Computed values

- Rh2CuSi (Fm-3m): PET-MAD-S 1.6 (machine-learned potential) (remark: without LO-TO splitting) highest Γ-point phonon frequency 254 cm-1